First-principles data

SrPdCu2 (R-3m, rhombohedral), cell parameters taken from SrAgCu2 / r2SCAN / average nearest-neighbour interatomic distance: 2.650 angstrom / mean distance d_avg of the 6 nearest atoms from the Pd site: 2.555 angstrom